Calculated properties

Li2BaTa2O7 (I4/mmm, No. 139) / r²SCAN / volume of the conventional unit cell: 288.9 Å³ / number of atoms in the cell: 24